First-principles data

With r2SCAN meta-GGA, we obtain for tetragonal Y₃Co₂Au (P4/mmm) a cell volume of 124.4 Å³ and a number of formula units Z of 1.